compound & space group & functional & volume of the unit cell (hexagonal axes) [Å³] & number of atoms in the cell \\
\hline
ordered Sn0.5Ge0.5S & No. 166 & PET-OMAD-S (machine-learned potential) & 509.0 & 24 \\